Task: estimate the r2SCAN meta-GGA result for rhombohedral MgSnTe2 in R-3m, no. 166 (at 1.5 GPa).
Answer: softest optical mode frequency at q = 0 (negative if unstable) 48.76 cm^-1